DFT results

When Sr$_{2}$P$_{2}$S$_{6}$ (P2$_{1}$/c) is calculated with r2SCAN meta-GGA, the bulk modulus B is 32 GPa.

When a neutral palladium monovacancy (V$_{Pd}$) in BaMg$_{4}$Pd (Pmma) (24-atom simulation cell) is calculated with DFT (PBEsol), the DOS within ~0.4 eV of E$_{F}$ is 0.613 states/eV per atom.

When Nb4SnB2S (P-6m2) is calculated with r2SCAN meta-GGA, the N(E$_{F}$) including spin-orbit coupling is 0.37 per eV per atom.

When Sr2Au6Ga (Fm-3m) is calculated with r2SCAN meta-GGA, the λ at the reflectance dip is 670 nm and the reflectance at the dip minimum is 58 %.

We ran r2SCAN meta-GGA on TaNi$_{6}$Cu$_{5}$ (P2/m) and found that its avg. Bader vol. (Ta) is 12.5 Å³, its avg. Bader vol. (Ni) is 11.5 Å³ and its avg. Bader vol. (Cu) is 11.1 Å³.

When a nitrogen atom occupying an oxygen lattice site (N$_{O}$) in Ta$_{2}$O$_{5}$ (Cm) (on the 2a site, fractional coordinates 0.32, 0, 0.16) is calculated with r2SCAN with HSE06 band edges (remark: further charges may be stable), the ZPL energy for electron capture by the 0 charge state is 2.92 eV, the reorganization energy for electron capture by the q = 0 defect is 1.11 eV, the mean energy of the phonons coupled to electron capture by a center of charge 0 is 58 meV, the lower bound on the HR factor for electron capture at charge 0 is 19.1, the classical nonradiative multiphonon (NMP) barrier for electron capture in charge state 0 is 0.74 eV and the E$_{em}$ (radiative e⁻ capture, initial charge 0) is 1.81 eV.

We ran r2SCAN meta-GGA on ZrCu$_{4}$Zn$_{8}$ (I4/mmm) and found that its V/N is 13.7 Å^3/atom.

We ran optB86b-vdW on LaNiCu$_{2}$ (R-3m) and found that its V/N is 18.0 Å^3/atom.

We ran HSE06 hybrid DFT on In$_{2}$TeSe$_{2}$ (I4$_{1}$md) and found that its calculated band gap is 2.20 eV.

We ran HSE06 hybrid DFT on a defect pair of a magnesium atom occupying a hafnium lattice site and a tungsten atom occupying a hafnium lattice site (Mg$_{Hf}$–W$_{Hf}$) in HfZrO$_{4}$ (Pc) (ordered mixed crystal) (remark: some electrons of Mg_Hf–W_Hf(-5) may be the host's own; Mg_Hf–W_Hf(-5) may not be converged; some electrons of W_Hf(-3) may be the host's own) and found that its E$_{bind}$ (positive if bound) for Mg$_{Hf}$′′ + W$_{Hf}$′′′ ⇌ (Mg$_{Hf}$–W$_{Hf}$)′′′′′ is -0.67 eV.

When LaTaReO6 (P-4n2) is calculated with r2SCAN meta-GGA, the V/N is 13.4 Å^3/atom.

When Ni$_{2}$RuGa$_{3}$ (P4/mmm) is calculated with r2SCAN meta-GGA, the ρλ figure of merit along the worst transport axis is 24.7 ×10⁻¹⁶ Ω m².

We ran HSE06 hybrid DFT on a neutral copper interstitial (Cu$_{i}$) in Ba$_{3}$WO$_{5}$Cl$_{2}$ (P2$_{1}$/m) (pure-element reservoirs, 44-atom supercell) and found that its E$_{form}$ is 3.24 eV.

When BeCdO$_{2}$ (I-42d) (at 12 GPa) is calculated with QSGW, the calculated smallest valence-to-conduction band gap at the same k-point is 4.336 eV.

We ran r2SCAN meta-GGA on Ba$_{2}$ScRhO$_{6}$ (Fm-3m) and found that its avg. Bader vol. (Ba) is 21.1 Å³, its avg. Bader vol. (Sc) is 8.2 Å³, its avg. Bader vol. (Rh) is 10.0 Å³ and its avg. Bader vol. (O) is 12.3 Å³.

We ran r2SCAN+rVV10 on ZnIn$_{2}$Bi (R3m) and found that its Im ε$_{inter}$ at ħω = 0.5 eV is 55, its Im ε$_{inter}$ at ħω = 0.75 eV is 95, its Im ε$_{inter}$ at ħω = 1 eV is 105, its Im ε$_{inter}$ at ħω = 1.25 eV is 49, its Im ε$_{inter}$ at ħω = 1.5 eV is 32 and its Im ε$_{inter}$ at ħω = 2 eV is 22.

We ran HSE06 hybrid DFT on diffusion of oxygen-site chlorine via oxygen vacancies in garnet Y$_{3}$Al$_{5}$O$_{12}$ (Ia-3d) (singly positive) (remark: At the highest saddle the closed shell isn't the lowest electronic state) and found that its three-dimensional migration energy is 3.84 eV and its highest TS energy among impurity hops is 3.28 eV.

We ran r2SCAN with hybrid band edges on the Hf$_{0.9}$Al$_{0.1}$O$_{1.95}$–single-layer WS$_{2}$ interface (remark: a learned potential made the glass; this method failed its lab check) and found that its conduction-edge offset (Hf$_{0.9}$Al$_{0.1}$O$_{1.95}$ relative to WS$_{2}$) is 1.773 eV and its valence-edge offset (barrier for holes) is 2.205 eV.

We ran r2SCAN+rVV10 with HSE06 band edges on MgAl$_{2}$Se$_{4}$/SnSe$_{2}$ bilayer (remark: unreliable, as it has next to no gap) and found that its conduction band offset ΔE$_{c}$ (positive if lower in SnSe$_{2}$) is 1.58 eV.

We ran r2SCAN meta-GGA on Zr$_{4}$CoSi (P4/mcc) and found that its spectral reflectance R(λ) at 450 nm is 52 %, its spectral reflectance R(λ) at 550 nm is 54 %, its spectral reflectance R(λ) at 633 nm is 57 % and its spectral reflectance R(λ) at 650 nm is 58 %.

When Ba2PdZn4Ge3 (P-4m2) is calculated with r2SCAN meta-GGA, the ⟨q$_{Bader}$⟩(Ba) is 1.24 e, the ⟨q$_{Bader}$⟩(Pd) is -0.65 e, the ⟨q$_{Bader}$⟩(Zn) is 0.13 e and the ⟨q$_{Bader}$⟩(Ge) is -0.78 e.

We ran r2SCAN+rVV10 on glassy Ge$_{0.3}$Te$_{0.43}$Se$_{0.27}$ (remark: a learned potential made the glass) and found that its c$_{v}$ (harmonic, 500 K) is 0.251 J/g·K and its c$_{v}$ (harmonic, 600 K) is 0.252 J/g·K.

When ScZrCu$_{2}$Ga$_{2}$ (P-6m2) is calculated with PET-MAD-S 1.6 (machine-learned potential), the lowest ω$_{opt}$(Γ) (< 0 if imaginary) is 115.3 cm⁻¹.

When Sr$_{2}$MnN$_{2}$O$_{8}$ (C2/m) is calculated with r2SCAN meta-GGA, the conduction-band effective mass is 1.27 m_e.